[r2SCAN] NiPt [Cmmm, no. 65]: distance between nearest nickel atoms = 2.45 angstrom, distance between nearest platinum atoms = 2.60 angstrom, minimum Ni–Pt interatomic distance = 2.65 angstrom
[r²SCAN+SOC] AgOCN [P21/m, no. 11], free carriers (electrons): maximum PF/τ at 300 K = 9.0 ×10¹⁰ W/(m K² s), maximum PF/τ at 600 K = 29 ×10¹⁰ W/(m K² s), maximum PF/τ at 900 K = 51 ×10¹⁰ W/(m K² s)
[r2SCAN] sinoite (Si2ON2), at a temperature of 300 K: median mean free path of heat carriers = 220 nm, v_median of heat-carrying phonons = 5.4 km/s, τ_median of heat-conducting phonons = 37 ps
[r2SCAN] TiMo5Sb2 [P-4m2]: D_calc = 9.714 g/cm³, ⟨d_NN⟩ = 2.606 angstrom, unit cell dimension a = 5.111 angstrom, unit-cell edge length c = 5.047 angstrom, average distance from the Mo site to its 14 nearest neighbors = 2.957 angstrom
[r²SCAN with HSE06 band edges] Mg2CdZnS4 [I-42m], Al on Zn's site, in the growth that favours it most: defect formation energy ΔH_D,q (q = +1, E_F = E_V) = -2.32 eV, defect formation energy ΔH_D,q (q = 0, E_F = E_V) = 1.08 eV, defect formation energy ΔH_D,q (q = -1, E_F = E_V) = 5.19 eV
[r²SCAN+rVV10 with HSE06 band edges] CuAlBr4 [P-42c, no. 112], Si-for-Al substitution (SiAl), at the chemical potentials of the host's decomposition phases: energy of defect formation with the Fermi level at the gap centre = 2.04 eV
[r2SCAN] RuAsO4 [I41md, no. 109], at a temperature of 300 K: median mean free path of heat carriers = 38 nm, v_median of heat-carrying phonons = 4.2 km/s, τ_median of heat-conducting phonons = 8.3 ps
[r2SCAN] Ba3Al2Sn4 [C2/m, no. 12]: 5p-projected electron count per Sn site in the occupied bands = 3.4, normalized first moment of the occupied Sn 5p projected density of states about E_F = -2.21 eV
[r²SCAN+rVV10] K3InU3S8 [R-3m, no. 166]: magnetization M = 0.52 Bohr magnetons per atom
[r2SCAN] Y5CuPb3 [P63/mcm, no. 193]: 4d-projected electron count per Y site in the occupied bands = 2.0, normalized first moment of the occupied Y 4d projected density of states about E_F = -1.84 eV, 3d-projected electron count per Cu site in the occupied bands = 9.7, normalized first moment of the occupied Cu 3d projected density of states about E_F = -3.34 eV, 6s-projected electron count per Pb site in the occupied bands = 1.5, normalized first moment of the occupied Pb 6s projected density of states about E_F = -8.90 eV
[MACE-MPA-0 (machine-learned potential)] Ta2RuAl [Immm, no. 71]: Voigt–Reuss–Hill shear modulus = 81.57 GPa, isotropic Young's modulus in the Voigt–Reuss–Hill (VRH) scheme = 216.9 GPa, VRH Poisson's ratio = 0.330, polycrystalline longitudinal sound velocity = 5.053 km/s, isotropic aggregate V_S = 2.546 km/s, Debye temperature from elastic constants = 336.2 K
[r2SCAN] 6H-perovskite Ba3YIr2O9, (0001) facet, terminated by a half-occupied layer of Y over BaO3: workfunction = 1.82 eV
[r2SCAN] InI [Cmcm, no. 63]: computed E_g (direct) = 1.621 eV
[r2SCAN] Y2O2(O2) [C2/m, no. 12], at a temperature of 300 K: median mean free path of heat carriers = 43 nm, v_median of heat-carrying phonons = 3.7 km/s, τ_median of heat-conducting phonons = 9.9 ps
[r2SCAN] K2Zn2Si8O19 [C2, no. 5] (remark: signs depend on the cell's orientation): d22 (SHG) = -0.32 pm/V, d23 (SHG) = 0.27 pm/V, d16 (SHG) = 0.12 pm/V, d14 (SHG) = -0.01 pm/V
[r2SCAN] Ti4CoCu [P4/mmm], +0.5% biaxial strain in the (110) plane: magnetization M = 0.12 Bohr magnetons per atom